Computed values

PBE predicts that Eu1 Se2 (No. 140) has a ΔE$_{f}$ of -1.36 eV per atom.